- ordered ZrS$_{0.8}$Se$_{1.2}$ (#12): r2SCAN+D3(BJ) mean atomic volume 24.5 Å³ per atom